DFT results

| crystal | space group | system | method | result |
|---|---|---|---|---|
| Ca2TaMoO6 | P21/c | at 300 K | r2SCAN+U | median mean free path (MFP) of heat-conducting phonons 43 nm; thermal-conductivity-weighted median phonon group velocity 3.3 km/s; median relaxation time τ of the heat carriers 11 ps |
| SeS | P1 | - | r2SCAN+rVV10 | phonon cutoff frequency 438 cm-1; ⟨ω$_{ph}$⟩ 179 cm-1; Debye temperature from the mean lattice vibrational frequency 344 K; largest frequency gap in the phonon band structure 73 cm-1; zero-point energy correction 33.3 meV atom⁻¹; heat capacity per unit mass at constant volume and 298 K 0.413 J g⁻¹ K⁻¹ |
| Sr4Ca4Mn5Fe3O24 | P1 | - | HSE06 | maximum absolute local magnetic moment on Fe (atomic-sphere integration) 3.54 Bohr magnetons; maximum absolute local magnetic moment on Mn (atomic-sphere integration) 2.74 Bohr magnetons |
| Ba$_2$MgZn$_4$Al$_3$ | P$\bar{4}$m2 | - | r2SCAN | bulk modulus B 48 GPa |